Computed values

Formula  Space group  Case  Theory  Remark  Result
Sc2AuAl3  Pmm2  -  DFT-r2SCAN  -  minimum gold–aluminum bond distance d_min 2.55 Å; Al–Al nearest-neighbor distance 2.58 Å; minimum scandium–aluminum bond distance d_min 3.01 Å
P63/mmc Ti(0001) on C2 BaTi2O5(001)  -  -  r2SCAN+rVV10  this method failed a lab check: work of separation  work of separation W_sep 1.63 J/m²
B2 ErZn  Pm-3m  -  DFT-r2SCAN  -  imaginary part of the interband dielectric function at 0.5 eV 9.5; imaginary part of the interband dielectric function at 0.75 eV 11; imaginary part of the interband dielectric function at 1 eV 12; imaginary part of the interband dielectric function at 1.25 eV 19; imaginary part of the interband dielectric function at 1.5 eV 19; imaginary part of the interband dielectric function at 2 eV 18
LuTaO4  I4_1/a  (112) surface, top layer O, then 2 O, O and Lu2Ta2  DFT-r2SCAN  -  surface energy σ 1.4 J/m²
orthorhombic Cd2SnO4  -  -  phonons at Γ and the response to a field (r2SCAN)  -  DC dielectric constant specified in the AMSET settings 13.4; effective energy of the polar optical phonons 57 meV
AlO(OH)  Pmn2_1  -  DFT-r2SCAN  -  magnitude of e²qQ/h at the H site 0.143 MHz; H NQR frequency ν_NQR (highest line) 0.110 MHz
Mn3CoB2  Fmm2  -  r2SCAN+rVV10  -  V/N 9 Å³/atom
CsTlPbBr6  P312  -  r2SCAN+rVV10  -  hole eff. mass (ab plane) 9.7 m_e; hole effective mass along [001] 13 m_e
Pd2PtAu6  C2/m  -  DFT-r2SCAN  -  Pd-site V_zz 1.15 ×10²¹ V/m²; asymmetry parameter η of the Pd EFG tensor 0.25; magnitude of e²qQ/h at the Pd site 18.3 MHz; Pd NQR frequency ν_NQR (highest line) 5.42 MHz
Hf2MoCu  Fm-3m  -  DFT-r2SCAN  -  dip position in the reflection spectrum 430 nm; dip reflectivity R_dip 39 %
Mn2SiF8  C2/m  -  r2SCAN+U  -  hole effective mass along [001] 4.5 m_e
B20 PtAl  P2_13  -2.4% uniaxial strain parallel to [001]  DFT-PBEsol  -  density of states within about 0.2 eV of the Fermi energy 0.197 states/eV per atom; strain energy E_s 6.421 meV per atom; σ_uniaxial (tensile > 0) -5.872 GPa
Ag3CoF6  Immm  -  DFT-HSE06  -  calculated band gap 2.6 eV
Y4BCl5  C2/m  -  r2SCAN+rVV10  -  imaginary part of the interband dielectric function at 0.5 eV 8.1; imaginary part of the interband dielectric function at 0.75 eV 0.88; imaginary part of the interband dielectric function at 1 eV 0.49; imaginary part of the interband dielectric function at 1.25 eV 1.0; imaginary part of the interband dielectric function at 1.5 eV 2.5; imaginary part of the interband dielectric function at 2 eV 6.3
WMo2S6  -  2D form  GAM  -  valence band maximum below the vacuum level 5.8 eV
Y4Pd3Pt  Pm  -  DFT-r2SCAN  metallic, and in good metals electrons carry most of the heat  Pugh's ductility index (B/G) 3.18; compressional wave velocity 4.06 km/s; speed of sound (transverse waves) 1.91 km/s; Debye sound velocity v_D 2.15 km/s; Debye temp. 228 K; theoretical minimum κ_L 0.56 W m⁻¹ K⁻¹